DFT results

Y$_{2}$CoIrSi$_{4}$ in Amm2 by r²SCAN → Im ε$_{inter}$ at ħω = 0.5 eV 72, Im ε$_{inter}$ at ħω = 0.75 eV 37, Im ε$_{inter}$ at ħω = 1 eV 26, Im ε$_{inter}$ at ħω = 1.25 eV 17, Im ε$_{inter}$ at ħω = 1.5 eV 15, Im ε$_{inter}$ at ħω = 2 eV 13
RbCaCdCl$_{5}$ in C2/c by r²SCAN+rVV10 → principal EFG component V$_{zz}$ at the Rb site 4.22 ×10²¹ V/m², rubidium electric field gradient (EFG) asymmetry parameter 0.22, absolute value of the nuclear quadrupole coupling constant of rubidium 13.6 MHz, highest ν$_{NQR}$(Rb) 6.86 MHz, principal EFG component V$_{zz}$ at the Ca site -2.63 ×10²¹ V/m², calcium electric field gradient (EFG) asymmetry parameter 0.12
InSbSeTe$_{2}$ in C2/m by r²SCAN+D4 (remark: doubtful: the gap is so narrow that the bands may be crossed or inverted) → calculated E$_{g}$ 0.13 eV
C$_{9}$H$_{6}$O$_{8}$Pb$_{2}$ in P-1 by r²SCAN+rVV10 → ⟨q$_{Bader}$⟩(Pb) 1.47 e, ⟨q$_{Bader}$⟩(H) 0.37 e, ⟨q$_{Bader}$⟩(C) 0.55 e, ⟨q$_{Bader}$⟩(O) -1.26 e
SrIr2Ga2 in P4/nmm, 193Ir Mössbauer spectrum by r²SCAN → site-averaged isomer shift δ$_{IS}$ (rel. to Ir metal) 0.46 mm/s
K$_{2}$CdPb in Cmcm by HSE06 + SOC → σ/τ at zero doping and T = 300 K 0.0039 ×10¹⁸ per Ω m s, σ/τ at zero doping and T = 600 K 0.35 ×10¹⁸ per Ω m s, σ/τ at zero doping and T = 900 K 2.0 ×10¹⁸ per Ω m s
KNiUSe$_{3}$ in Cmcm by r²SCAN+rVV10 → site-projected magnetic moment of Ni -0.83 μ_B, site-projected magnetic moment of U 1.94 μ_B
Rh$_{2}$PdSn in I4/mmm by r²SCAN → real relative permittivity (n² − k²) at 633 nm -9.0, imaginary part of the relative permittivity at 633 nm 24